DFT results

Calculations on MgZn<sub>5</sub>STe<sub>3</sub>Se<sub>2</sub> (Pm) with DFT (LDA) yield a unit-cell volume (Z = 1) of 293.0 Å³.
Calculations on Pb<sub>2</sub>HgF<sub>6</sub> (Immm) with DFT-HSE06 yield a unit-cell volume (18 atoms) of 296.1 Å³.
Calculations on full-Heusler Co<sub>2</sub>TiSn with DFT-PBE yield a unit-cell volume of 225.9 Å³ and a number of atoms in the cell of 16.
Calculations on Mn<sub>4</sub>Ir<sub>3</sub>PtSn<sub>4</sub> (P-43m) with DFT-PBEsol (remark: not the ground state) yield a unit-cell volume of 224.5 Å³ and a number of formula units Z of 1.
Calculations on CuInF<sub>4</sub> (Cmmm) with DFT-PBE yield a unit-cell volume of 176.0 Å³ and a number of atoms in the cell of 12.
With DFT-r2SCAN, we obtain for TiNbCAs (P-6m2) a unit-cell volume (8 atoms) of 110.1 Å³ and a volume per atom of 13.76 Å³.
Calculations on hexagonal close-packed barium with DFT (LDA) yield a unit-cell volume (2 atoms) of 106.1 Å³ and a volume per atom of 53.06 Å³.
With MACE-MPA-0 (machine-learned potential), we obtain for Cs<sub>3</sub>RbNa<sub>2</sub>BiAs (P3m1) a unit-cell volume of 362.7 Å³ and a number of formula units Z of 1.
With DFT-r2SCAN, we obtain for CuSnP (P-6m2) a unit-cell volume (3 atoms) of 56.79 Å³ and a volume per atom of 18.93 Å³.
Calculations on Sc4Sb3P (Cmmm) with DFT-r2SCAN yield a unit-cell volume of 379.4 Å³ and a number of formula units Z of 2.
With revPBE, we obtain for γ-TiCu (P4/nmm) a unit-cell volume (4 atoms) of 58.80 Å³ and a volume per atom of 14.70 Å³.
With DFT-r2SCAN, we obtain for hexagonal barium titanium selenide a unit-cell volume of 262.8 Å³, a number of formula units Z of 2 and a volume per atom of 26.28 Å³.
With rVV10, we obtain for Ca<sub>2</sub>Al<sub>2</sub>Se<sub>5</sub> (P-3m1) a unit-cell volume of 238.8 Å³, a number of formula units Z of 1 and a volume per atom of 26.53 Å³.
Calculations on LuScZnIn (I4/mmm) with HISS+SOC yield a unit-cell volume (16 atoms) of 347.2 Å³.
Calculations on Ni<sub>2</sub>CuBe (Fm-3m) with DFT-r2SCAN yield a unit-cell volume of 159.2 Å³ and a number of formula units Z of 4.
With PET-MAD-S 1.6+D3(BJ) (machine-learned potential), we obtain for WSeTe (P-6m2) a unit-cell volume (Z = 2) of 138.2 Å³ and a volume per atom of 23.04 Å³.